Calculated properties

DFT-r2SCAN gives monoclinic K2Tm(CO3)(PO4) (P2_1/m, #11) an electron band mass of 0.60 m0.

r²SCAN+U gives orthorhombic FeIn2SbO7 (Imma, #74) a largest local spin moment inside an integration sphere of 4.02 μB, a mean spin-splitting energy over the uppermost 1 eV of the occupied bands of 0.031 eV, a mean spin splitting ⟨ΔE_s⟩ of the empty bands (lowest 1 eV) of 0.034 eV and a ΔE (lowest non-altermagnetic order minus lowest altermagnetic order) of 3.0 meV per magnetic atom.

r²SCAN with spin–orbit coupling gives conduction-band electrons in monoclinic PdSeO4 (C2/c, #15) (remark: The undoped crystal's own electrons and holes change the coefficient by 10 μV/K or more up to 10¹⁸ per cm³ at 900 K, and the second set's often at heavier doping and lower temperature too. Those values hang on the gap, and on giving electrons and holes the same relaxation time. r2SCAN usually makes a gap too narrow. HSE06 gives these bands a gap of 3.26 eV) a thermoelectric power (TEP) at 900 K with doping of 1e+18 per cubic centimetre of -832 μV/K, a thermoelectric power (TEP) at 900 K with doping of 1e+19 per cubic centimetre of -644 μV/K, a thermoelectric power (TEP) at 900 K with doping of 1e+20 per cubic centimetre of -446 μV/K and a thermoelectric power (TEP) at 900 K with doping of 1e+21 per cubic centimetre of -246 μV/K.

DFT-r2SCAN predicts that cubic UPt4Au (F-43m, #216) has a V/N of 18 Å³/atom.

r²SCAN+rVV10 with HSE06 band edges predicts that the interface between Ir(111) and Ca-terminated CaZrO3(010) has a Schottky barrier Φ_n of 2.23 eV.

r²SCAN+rVV10 gives orthorhombic Ba3GeI2 (Fddd, #70) an electron band mass of 0.43 m0.

DFT-HSE06 predicts that Ba3In4O9 (R32) has a calculated bandgap energy of 3.1 eV.

r²SCAN+rVV10 gives trigonal Mg2Al2Po5 (P-3m1, #164) an energy above the convex hull of 42 meV per atom, a cohesive energy of 3.04 eV/atom, a ρ_calc of 6.49 g cm⁻³ and an energy of formation including the spin-orbit interaction of -0.340 eV/atom.